First-principles data

| Crystal | Symmetry | Theory | Result |
|---|---|---|---|
| B2 TcTi | - | r²SCAN | unit cell volume 29.52 Å³; number of formula units Z 1; volume per atom 14.76 Å³ |
| OsTa4 | No. 87 | r²SCAN | unit cell volume (Z = 2) 170.8 Å³; volume per atom 17.08 Å³ |
| Cu | No. 166 | HSE | unit cell volume (hexagonal axes, 9 atoms) 107.9 Å³; volume per atom 11.99 Å³ |
| Ga2Al2SbAs3 | No. 25 | optB88-vdW | unit cell volume 205.2 Å³; number of atoms in the cell 8; volume per atom 25.65 Å³ |